Computed values

Compound & Space group & Method & Result \\
\hline
Fe₃NiP & Pm3̄m & PET-OMat-S (machine-learned potential) & unit-cell volume (5 atoms) 70.39 Å³; volume per atom 14.08 Å³ \\
Hf₂TeSeH₂Br₂ & Pm & rev-vdW-DF2 & conventional cell volume 158.4 Å³; number of atoms in the cell 8 \\
Sc₂TiSbO₆ & R3 & MACE-MPA-0 (machine-learned potential) & cell volume (hexagonal axes) 376.4 Å³; number of formula units Z 3 \\
3R-MoS₂ & R3m & PBE+D3(BJ) & volume of the unit cell (hexagonal axes, 9 atoms) 154.9 Å³ \\
GeSb₂STe₃ & R3m & DFT (LDA) & unit-cell volume (hexagonal axes, Z = 3) 576.6 Å³ \\
MgGaSbS & R3m & DFT-PBEsol & volume of the unit cell (hexagonal axes) 311.8 Å³; number of atoms in the cell 12 \\
TiZr4 & I4/m & TM & volume of the unit cell 217.7 Å³; number of formula units Z 2 \\
CuAl₃ & Cmmm & DFT-PBEsol & unit cell volume 117.9 Å³; number of formula units Z 2 \\
Rb2AuH5 & I4mm & PBEsol+D3(BJ) & conventional cell volume 285.9 Å³; number of formula units Z 2 \\
antigorite m = 17 (Mg₄₈Si₃₄O₈₅(OH)₆₂) & - & HSE06+D3 & unit cell volume (Z = 1) 2831 Å³; volume per atom 9.730 Å³ \\
CaCu₆Al₆ & Immm & DFT-r2SCAN & unit cell volume 373.1 Å³; number of formula units Z 2; volume per atom 14.35 Å³ \\
Ba5PdP & P21/m & r2SCAN+rVV10 & volume of the unit cell 659.7 Å³; number of formula units Z 2 \\
Sr₄RhAu & P4/mmm & DFT-r2SCAN & unit cell volume 205.9 Å³; number of atoms in the cell 6; volume per atom 34.32 Å³ \\
stannite Cu₂ZnGeSe₄ & - & OFR2 & volume of the unit cell 342.9 Å³; number of formula units Z 2 \\
NiPtO₃ & C2/m & r2SCAN+U & conventional cell volume (20 atoms) 231.2 Å³ \\
rutile HfO₂ & P4₂/mnm & PET-MAD-S 1.6 (machine-learned potential) & unit cell volume 75.16 Å³; number of formula units Z 2; volume per atom 12.53 Å³ \\